Computed values

formula & case & functional & remark & result \\
\hline
monoclinic Ga$_2$O$_3$ & O-site S complexed with O-site N & HSE06 & N_O–S_O(+5) may not be converged; the host may rearrange around N_O–S_O(+5) & metastable (+5/+4) charge transition level above the VBM 1.27 eV; metastable (+5/+4) charge transition level below the CBM 2.91 eV \\
monoclinic ZrO$_2$ & H interstitial defect complexed with Zr-site Mg & r2SCAN & - & metastable (0/-1) charge transition level above the VBM 0.09 eV \\